First-principles data

Formula	Symmetry	Functional	Mean phonon frequency (Y) [cm-1]	Mean phonon frequency (Cu) [cm-1]	Mean phonon frequency (Mg) [cm-1]	Mean phonon frequency (Se) [cm-1]
YCuMgSe3	P21/m	r2SCAN meta-GGA	131	127	202	139